Computed values

crystal  symmetry  method  calculated band gap in the Hubbard-I approximation (zero or set by a 4f level) [eV]
TaEuNaKO₅  #129  PBEsol with Hubbard-I f levels  3.0
EuBiB₂O₆  #148  PBEsol with Hubbard-I f levels  2.5
Bi₃Sm₅  #193  PBEsol with Hubbard-I f levels  0.0
Eu₂LiSbO₆  #146  PBEsol with Hubbard-I f levels  3.1